{"compound": "CaLaB12", "space_group": "Fm-3m, no. 225", "method": "r2SCAN", "absorption cross section per unit volume of a small sphere in water from 400 to 700 nm [μm²/μm³]": 7.1, "absorption cross section per unit volume of a small sphere in water from 700 to 1350 nm [μm²/μm³]": 20}
{"compound": "Ba2Rh2Ir3B4", "space_group": "Fmmm, no. 69", "method": "r2SCAN", "absorption cross section per unit volume of a small sphere in water from 400 to 700 nm [μm²/μm³]": 16, "absorption cross section per unit volume of a small sphere in water from 700 to 1350 nm [μm²/μm³]": 4.7}
{"compound": "YIn2Ga", "space_group": "P4/mmm, no. 123", "method": "r2SCAN", "absorption cross section per unit volume of a small sphere in water from 400 to 700 nm [μm²/μm³]": 12, "absorption cross section per unit volume of a small sphere in water from 700 to 1350 nm [μm²/μm³]": 3.6}
{"compound": "Ru4RhPt", "space_group": "C2/m", "method": "r2SCAN", "absorption cross section per unit volume of a small sphere in water from 400 to 700 nm [μm²/μm³]": 5.6, "absorption cross section per unit volume of a small sphere in water from 700 to 1350 nm [μm²/μm³]": 1.6}
{"compound": "SrAg2Zn2", "space_group": "I4/mmm", "method": "r2SCAN", "absorption cross section per unit volume of a small sphere in water from 400 to 700 nm [μm²/μm³]": 24, "absorption cross section per unit volume of a small sphere in water from 700 to 1350 nm [μm²/μm³]": 3.3}
{"compound": "Lu3Ru2Hg", "space_group": "P4/mmm", "method": "r2SCAN", "absorption cross section per unit volume of a small sphere in water from 400 to 700 nm [μm²/μm³]": 20, "absorption cross section per unit volume of a small sphere in water from 700 to 1350 nm [μm²/μm³]": 7.6}
{"compound": "YIrB", "space_group": "P-6m2, no. 187", "method": "r2SCAN", "absorption cross section per unit volume of a small sphere in water from 400 to 700 nm [μm²/μm³]": 16, "absorption cross section per unit volume of a small sphere in water from 700 to 1350 nm [μm²/μm³]": 7.7}
{"compound": "Ti3TaAl2", "space_group": "P-3m1", "method": "r2SCAN", "absorption cross section per unit volume of a small sphere in water from 400 to 700 nm [μm²/μm³]": 12, "absorption cross section per unit volume of a small sphere in water from 700 to 1350 nm [μm²/μm³]": 4.8}
{"compound": "Ba4SrGa5Sn", "space_group": "P-6m2, no. 187", "method": "r2SCAN", "absorption cross section per unit volume of a small sphere in water from 400 to 700 nm [μm²/μm³]": 15, "absorption cross section per unit volume of a small sphere in water from 700 to 1350 nm [μm²/μm³]": 4.3}
{"compound": "Ta2Ru3Zn", "space_group": "P4/mmm, no. 123", "method": "r2SCAN", "absorption cross section per unit volume of a small sphere in water from 400 to 700 nm [μm²/μm³]": 7.5, "absorption cross section per unit volume of a small sphere in water from 700 to 1350 nm [μm²/μm³]": 2.7}
{"compound": "vanadium disulfide", "space_group": "R-3m, no. 166", "method": "r2SCAN+rVV10", "absorption cross section per unit volume of a small sphere in water from 400 to 700 nm [μm²/μm³]": 16, "absorption cross section per unit volume of a small sphere in water from 700 to 1350 nm [μm²/μm³]": 5.1}
{"compound": "Cu3Ga", "space_group": "I4/mmm, no. 139", "method": "r2SCAN", "absorption cross section per unit volume of a small sphere in water from 400 to 700 nm [μm²/μm³]": 24, "absorption cross section per unit volume of a small sphere in water from 700 to 1350 nm [μm²/μm³]": 1.6}
{"compound": "TiNb6Rh", "space_group": "Cmmm", "method": "r2SCAN", "absorption cross section per unit volume of a small sphere in water from 400 to 700 nm [μm²/μm³]": 12, "absorption cross section per unit volume of a small sphere in water from 700 to 1350 nm [μm²/μm³]": 2.9}
{"compound": "ScNiB3", "space_group": "Cmcm", "method": "r2SCAN", "absorption cross section per unit volume of a small sphere in water from 400 to 700 nm [μm²/μm³]": 15, "absorption cross section per unit volume of a small sphere in water from 700 to 1350 nm [μm²/μm³]": 4.3}
{"compound": "Ba2InSn3", "space_group": "Cm, no. 8", "method": "r2SCAN", "absorption cross section per unit volume of a small sphere in water from 400 to 700 nm [μm²/μm³]": 11, "absorption cross section per unit volume of a small sphere in water from 700 to 1350 nm [μm²/μm³]": 4.8}
{"compound": "SrAu9Al3", "space_group": "C2/m, no. 12", "method": "r2SCAN", "absorption cross section per unit volume of a small sphere in water from 400 to 700 nm [μm²/μm³]": 21, "absorption cross section per unit volume of a small sphere in water from 700 to 1350 nm [μm²/μm³]": 3.2}
{"compound": "Sr2SnGe", "space_group": "Amm2, no. 38", "method": "r2SCAN", "absorption cross section per unit volume of a small sphere in water from 400 to 700 nm [μm²/μm³]": 9.9, "absorption cross section per unit volume of a small sphere in water from 700 to 1350 nm [μm²/μm³]": 5.4}
{"compound": "Nd3Ni2Sn7", "space_group": "Cmmm, no. 65", "method": "r2SCAN", "absorption cross section per unit volume of a small sphere in water from 400 to 700 nm [μm²/μm³]": 14, "absorption cross section per unit volume of a small sphere in water from 700 to 1350 nm [μm²/μm³]": 4.3}
{"compound": "TmRuGe", "space_group": "Pnma, no. 62", "method": "r2SCAN", "absorption cross section per unit volume of a small sphere in water from 400 to 700 nm [μm²/μm³]": 15, "absorption cross section per unit volume of a small sphere in water from 700 to 1350 nm [μm²/μm³]": 5.5}
{"compound": "Pr2Ni12P7", "space_group": "P-6", "method": "r2SCAN", "absorption cross section per unit volume of a small sphere in water from 400 to 700 nm [μm²/μm³]": 18, "absorption cross section per unit volume of a small sphere in water from 700 to 1350 nm [μm²/μm³]": 6.3}
{"compound": "TiV2Al4", "space_group": "I4/mmm, no. 139", "method": "r2SCAN", "absorption cross section per unit volume of a small sphere in water from 400 to 700 nm [μm²/μm³]": 16, "absorption cross section per unit volume of a small sphere in water from 700 to 1350 nm [μm²/μm³]": 5.6}
{"compound": "Y3AgCd3Ga2", "space_group": "P-62m, no. 189", "method": "r2SCAN", "absorption cross section per unit volume of a small sphere in water from 400 to 700 nm [μm²/μm³]": 15, "absorption cross section per unit volume of a small sphere in water from 700 to 1350 nm [μm²/μm³]": 6.5}
{"compound": "Tb3Cu4Ge4", "space_group": "Immm, no. 71", "method": "r2SCAN", "absorption cross section per unit volume of a small sphere in water from 400 to 700 nm [μm²/μm³]": 12, "absorption cross section per unit volume of a small sphere in water from 700 to 1350 nm [μm²/μm³]": 5.0}
{"compound": "TaV2B", "space_group": "Cmcm, no. 63", "method": "r2SCAN", "absorption cross section per unit volume of a small sphere in water from 400 to 700 nm [μm²/μm³]": 11, "absorption cross section per unit volume of a small sphere in water from 700 to 1350 nm [μm²/μm³]": 4.4}